- Ce₂PH₄ in R3̄m: r²SCAN conventional cell volume (hexagonal axes) 280.6 Å³, number of atoms in the cell 21